r2SCAN meta-GGA run on Li2ZnSn (space group Fm-3m) finished: cell volume V = 267.5 Å³, number of formula units Z = 4
MACE-MPA-0 (a learned potential that was trained on PBE), at its own relaxed structure and not DFT's run on rock-salt NbC (space group Fm-3m) finished: unit cell volume (8 atoms) = 91.28 Å³, volume per atom = 11.41 Å³
DFT-LDA run on MoSe2 (space group Pa-3) (remark: doubtful) finished: unit-cell volume = 230.0 Å³, number of formula units Z = 4
r2SCAN meta-GGA run on In5AlAs2Sb4 (space group P3m1) finished: cell volume V = 383.3 Å³, number of atoms in the cell = 12
r2SCAN meta-GGA run on Sc2GeTe4 (space group Fd-3m) finished: unit cell volume (Z = 8) = 1813 Å³
SevenNet-0 (machine-learned potential) run on GeSi3O8 (space group C2) finished: cell volume V = 368.8 Å³, number of formula units Z = 2
r2SCAN meta-GGA run on SrLaPd2As2 (space group P-3m1) finished: volume of the conventional unit cell (Z = 1) = 138.6 Å³
PET-OMat-S (machine-learned potential) run on Be3CaO4 (space group I-42m) finished: volume of the conventional unit cell = 143.6 Å³, number of atoms in the cell = 16
SevenNet-l3i5 (machine-learned potential) run on BaAsO3 (space group Fm-3m) finished: volume of the unit cell (40 atoms) = 548.3 Å³, volume per atom = 13.71 Å³
r2SCAN meta-GGA run on Mg4Sn3SiN8 (space group P3m1) finished: unit cell volume (16 atoms) = 209.8 Å³, volume per atom = 13.11 Å³
r2SCAN meta-GGA run on Ta3NiB7 (space group Cmcm) finished: unit-cell volume = 397.3 Å³, number of formula units Z = 4
HSE06 hybrid DFT run on NiPtF6 (space group R-3) finished: cell volume V (hexagonal axes) = 301.1 Å³, number of formula units Z = 3
DFT (PBEsol) run on Ga8PAs6Sb (space group R3m) finished: conventional cell volume (hexagonal axes, 48 atoms) = 1106 Å³, volume per atom = 23.05 Å³
PBE+D3 run on caesium manganese bromide (CsMnBr3) (space group P6_3/mmc) finished: unit cell volume (Z = 2) = 320.9 Å³, volume per atom = 32.09 Å³
PET-OMat-S (machine-learned potential) run on NbFe2Al (space group P4/mmm) finished: unit-cell volume = 52.53 Å³, number of atoms in the cell = 4
RPBE run on SnWO5 (space group Pm) finished: conventional cell volume = 99.66 Å³, number of atoms in the cell = 7